Calculated properties

Crystal  Space group  System  Functional  Remark  Energy of the first plasmon for the polarisation of highest conductivity or averaged over polarisations [eV]
Co5Ga8  P4/mmm  wavelength: 555, thickness: 10  r2SCAN, for the best-conducting or the mean polarisation  above a zero of ε1 at 0.28 eV that is too damped to count  15.48
FeCo3  Fm-3m  -  r2SCAN, for the best-conducting or the mean polarisation  above a zero of ε1 at 6.75 eV that is too damped to count  15.50
Sc3Ge4  Cmcm  -  r2SCAN, for the best-conducting or the mean polarisation  above a zero of ε1 at 0.65 eV that is too damped to count  16.42
CsNaFe4As4  P4/mmm  -  r2SCAN, for the best-conducting or the mean polarisation  above a zero of ε1 at 0.75 eV that is too damped to count  11.93